Computed values

At the HSE06 hybrid DFT level, Al3CuRu2 in Amm2 shows a min. optical phonon freq. at Γ (imag. as negative) of 95.28 1/cm.

According to MACE-MPA-0 (machine-learned potential), CdHg2In3Sb3Se3 in Cm (on the lattice of CdHg2In3Sb3S3) has a min. optical phonon freq. at Γ (imag. as negative) of 19.50 1/cm.

According to rVV10, MgAt2 in P4_2/nmc has a min. optical phonon freq. at Γ (imag. as negative) of 22.64 1/cm.

At the DFT (PBEsol) level, RuSrP in P4/nmm (-2.4% equibiaxial strain in (001), other strain components zero) shows a min. optical phonon freq. at Γ (imag. as negative) of 90.26 1/cm.

According to DFT (PBEsol), Co2IrSi3 in P4/mmm has a min. optical phonon freq. at Γ (imag. as negative) of 60.02 1/cm.

According to PET-MAD-S 1.6+D3(BJ) (machine-learned potential), RhBr3 in C2/m (at a pressure of 2 GPa) has a min. optical phonon freq. at Γ (imag. as negative) of 78.10 1/cm.

At the PET-OMat-S+D3(BJ) (machine-learned potential) level, CsRbKSb in F-43m shows a min. optical phonon freq. at Γ (imag. as negative) of 52.42 1/cm.

At the DFT (PBEsol) level, As2GaN3 in P3m1 shows a min. optical phonon freq. at Γ (imag. as negative) of -25.54 1/cm.

According to HSE06 hybrid DFT, Mg3BeSTe3 in R3m has a min. optical phonon freq. at Γ (imag. as negative) of 64.57 1/cm.

At the DFT (PBEsol) level, YGe3 in Pm-3m shows a min. optical phonon freq. at Γ (imag. as negative) of 36.55 1/cm.

According to SOGGA, ZnSnSb2 in I-42d (-1% uniaxial strain along [110]) has a min. optical phonon freq. at Γ (imag. as negative) of 38.71 1/cm.

At the r2SCAN meta-GGA level, Sn2La4Ca2ON in I4/mmm shows a min. optical phonon freq. at Γ (imag. as negative) of 53.11 1/cm.

According to MACE-MPA-0+D3(BJ) (machine-learned potential), SnMgAs2O8 in C2/m has a min. optical phonon freq. at Γ (imag. as negative) of 127.5 1/cm.

According to HSE06 hybrid DFT, Mo3Nb in P4_2/mmc has a min. optical phonon freq. at Γ (imag. as negative) of 120.0 1/cm.

According to r2SCAN meta-GGA, BaLaCuO4 in I4mm (+3% biaxial strain in the (001) plane, other dimensions held) has a min. optical phonon freq. at Γ (imag. as negative) of 72.36 1/cm.

At the r2SCAN meta-GGA level, Na2GeMoN4 in I-4 (+1.6% strain applied along the [001] axis) shows a min. optical phonon freq. at Γ (imag. as negative) of 132.6 1/cm, a mean electronic dielectric constant ε∞ of 5.203, a long-wavelength index of refraction (isotropic average) of 2.281 and an extraordinary minus ordinary refractive index of 0.047.